DFT results

| formula | space group | method | result |
|---|---|---|---|
| cubic AsB4P3 | No. 215 | DFT-PBEsol | conventional cell volume 96.34 Å³; number of atoms in the cell 8 |
| triclinic Li2O7W2 | No. 2 | DFT-HSE06 | volume of the conventional unit cell (22 atoms) 273.9 Å³ |
| trigonal C3MoN3Ti5 | No. 156 | DFT-HSE06 | cell volume 116.2 Å³; number of atoms in the cell 12 |
| tetragonal TlY2Zn2 | No. 127 | HSEsol | volume of the conventional unit cell (Z = 2) 224.1 Å³ |
| wurtzite GeSi | - | DFT-PBE | unit cell volume 88.28 Å³; number of formula units Z 2 |
| orthorhombic CuNi3 | No. 59 | MACE-MPA-0 (machine-learned potential) | cell volume V (8 atoms) 89.42 Å³ |
| BaTiO3 | C2221 | SevenNet-l3i5 (machine-learned potential) | volume of the unit cell (Z = 12) 829.5 Å³ |
| cubic AgCuInSc | No. 216 | DFT-r2SCAN | volume of the unit cell 283.0 Å³; number of formula units Z 4; volume per atom 17.69 Å³ |
| InCr3S6 | R3 | DFT-r2SCAN | conventional cell volume (hexagonal axes, 30 atoms) 549.6 Å³ |
| orthorhombic BIn2P3 | No. 44 | DFT (LDA) | cell volume V (12 atoms) 235.5 Å³ |
| cubic Co2GaNb | No. 225 | WC | unit cell volume (Z = 4) 205.6 Å³; volume per atom 12.85 Å³ |
| monoclinic Al2O3 | No. 13 | DFT-r2SCAN | volume of the unit cell (Z = 16) 735.2 Å³ |
| CaMgP2TeSe5 | P1 | HSE06+D3 | cell volume V 272.4 Å³; number of formula units Z 1 |
| LiPbAs | P4/nmm | mBEEF | unit-cell volume (Z = 2) 129.6 Å³ |
| Ca4Ga5As | R-3m | DFT-r2SCAN | conventional cell volume (hexagonal axes, Z = 3) 795.3 Å³; volume per atom 26.51 Å³ |
| MnIr3 | Cmcm | PET-OMat-S (machine-learned potential) | unit-cell volume 220.6 Å³; number of atoms in the cell 16 |
| TaAl | P4/mmm | SevenNet-0 (machine-learned potential) | unit cell volume (Z = 1) 33.37 Å³; volume per atom 16.68 Å³ |
| monoclinic As2PSb3Y6 | No. 12 | HSE12 | unit cell volume (24 atoms) 640.3 Å³; volume per atom 26.68 Å³ |
| cubic InIr2Sc | No. 225 | DFT-r2SCAN | volume of the unit cell (16 atoms) 265.6 Å³; volume per atom 16.60 Å³ |
| monoclinic NaNb3O8 | No. 15 | DFT-r2SCAN | volume of the unit cell 587.1 Å³; number of formula units Z 4 |
| monoclinic BaMn2N2 | No. 14 | DFT-r2SCAN | volume of the unit cell 169.1 Å³; number of formula units Z 2 |
| GeSc2SeTe3 | Imm2 | DFT-PBE | cell volume V 393.2 Å³; number of atoms in the cell 14 |
| rock-salt CTa | No. 225 | vdW-DF3-opt2 | volume of the unit cell 88.64 Å³; number of atoms in the cell 8; volume per atom 11.08 Å³ |
| orthorhombic GeMo3Si5 | No. 44 | DFT-r2SCAN | volume of the unit cell (Z = 2) 245.4 Å³ |
| cubic PbTiO3 | Pm-3m | SCAN | unit cell volume 60.84 Å³; number of formula units Z 1; volume per atom 12.17 Å³ |
| AgCuNiBi | F-43m | PET-OMat-S (machine-learned potential) | unit cell volume (16 atoms) 275.6 Å³ |
| EuIrGe3 | I4mm | PBEsol, at 300 K with vibrations, on the crystal relaxed again in that | unit-cell volume 194.5 Å³; number of atoms in the cell 10 |
| orthorhombic BrCl4IMo2 | No. 38 | r2SCAN+U+rVV10 | conventional cell volume (16 atoms) 461.0 Å³ |
| monoclinic FeGaO4 | No. 14 | DFT-r2SCAN | unit cell volume 113.3 Å³; number of atoms in the cell 12 |
| GdY2Sc2ZrO12 | Cm | DFT-r2SCAN | unit cell volume (Z = 4) 882.0 Å³; volume per atom 12.25 Å³ |
| cubic Fe4IrTi | No. 216 | rVV10 | conventional cell volume 302.5 Å³; number of formula units Z 4 |
| orthorhombic Bi2NiO6 | No. 58 | DFT-r2SCAN | conventional cell volume (18 atoms) 250.3 Å³ |